PbNaB₅O₉ (#14), Mg replacing Na
functional: r²SCAN with HSE06 band edges
remark: further charges may be stable
number of singly occupied orbitals in the +1 charge state: 0.00
number of singly occupied orbitals in the 0 charge state: 1

CdAg₂SiSe₂S₂ (#5), vacancy on the S sublattice
functional: r²SCAN with HSE06 band edges
number of singly occupied orbitals in the +2 charge state: 0.00
number of singly occupied orbitals in the 0 charge state: 0.00
number of singly occupied orbitals in the -1 charge state: 1

CsAsSe₂ (#61), Se-on-As antisite
functional: r²SCAN+rVV10 with HSE06 band edges
number of singly occupied orbitals in the +1 charge state: 0.00
number of singly occupied orbitals in the 0 charge state: 1
number of singly occupied orbitals in the -1 charge state: 0.00

wurtzite-stannite MgCu₂SiS₄, N replacing S, 2a position with (x, y, z) = (0, 0.7, 0.34)
functional: r²SCAN with HSE06 band edges
remark: further charges may be stable
number of singly occupied orbitals in the 0 charge state: 1
number of singly occupied orbitals in the -1 charge state: 0.00

aluminum nitride AlN (#136), Mg replacing Al
functional: r²SCAN with HSE06 band edges
remark: further charges may be stable
number of singly occupied orbitals in the 0 charge state: 1
number of singly occupied orbitals in the -1 charge state: 0.00

chalcopyrite-type BeSiP₂, Be self-interstitial
functional: r²SCAN with HSE06 band edges
number of singly occupied orbitals in the +2 charge state: 0.00
number of singly occupied orbitals in the +1 charge state: 1
number of singly occupied orbitals in the 0 charge state: 0.00

strontium zinc platinum oxide Sr₃ZnPtO₆ (#167), Zn-on-Sr antisite
functional: r²SCAN with HSE06 band edges
remark: further charges may be stable
number of singly occupied orbitals in the +1 charge state: 1
number of singly occupied orbitals in the 0 charge state: 0.00

Sr₃SbBO₃ (#194), Si replacing B
functional: r²SCAN with HSE06 band edges
number of singly occupied orbitals in the +1 charge state: 0.00
number of singly occupied orbitals in the 0 charge state: 1
number of singly occupied orbitals in the -1 charge state: 0.00

CaAl2O4 (P21/c), F on O's site, site 4e at 0.49 0.66 0.56
functional: r²SCAN with HSE06 band edges
number of singly occupied orbitals in the +1 charge state: 0.00
number of singly occupied orbitals in the 0 charge state: 1
number of singly occupied orbitals in the -1 charge state: 0.00

AuAsO₄ (#15), F replacing O, frac. coords [0.02, 0.23, 0.07], Wyckoff symbol 8f
functional: r²SCAN with HSE06 band edges
number of singly occupied orbitals in the +1 charge state: 0.00
number of singly occupied orbitals in the 0 charge state: 1
number of singly occupied orbitals in the -1 charge state: 0.00

beta-CaSiO₃ (#2), La replacing Ca, Wyckoff position 2i (0.26, 0.43, 0.7)
functional: r²SCAN with HSE06 band edges
remark: further charges may be stable
number of singly occupied orbitals in the +1 charge state: 0.00
number of singly occupied orbitals in the 0 charge state: 1

sapphire (Al₂O₃), Zn replacing Al
functional: r²SCAN with HSE06 band edges
remark: further charges may be stable
number of singly occupied orbitals in the 0 charge state: 1
number of singly occupied orbitals in the -1 charge state: 0.00

Ba(NO3)Cl (Pnma), Cl vacancy
functional: r²SCAN with HSE06 band edges
number of singly occupied orbitals in the +1 charge state: 0.00
number of singly occupied orbitals in the 0 charge state: 1

ordered Ge₀.₄₃₇₅Si₀.₅₆₂₅ (#6), vacancy on the Ge sublattice, 1a position with (x, y, z) = (0.63, 0, 0.63)
functional: r²SCAN with HSE06 band edges
number of singly occupied orbitals in the 0 charge state: 2

aluminum tantalum oxide AlTaO₄ (#109), Cl replacing O, 8b (0, 0.2, 0.25)
functional: r²SCAN with HSE06 band edges
remark: further charges may be stable
number of singly occupied orbitals in the +1 charge state: 0.00
number of singly occupied orbitals in the 0 charge state: 1

beryllium arsenide BeAs₂ (#15), vacancy on the Be sublattice, frac. coords [0.08, 0.19, 0.08], Wyckoff symbol 8f
functional: r²SCAN with HSE06 band edges
remark: further charges may be stable
number of singly occupied orbitals in the 0 charge state: 0.00
number of singly occupied orbitals in the -1 charge state: 1
number of singly occupied orbitals in the -2 charge state: 0.00